{"formula": "Ti2SiN", "sg": "#194", "xc": "r2SCAN, Reuss's bound at 300 K", "r2SCAN-calculated K_Reuss at 300 K [GPa]": 180.3}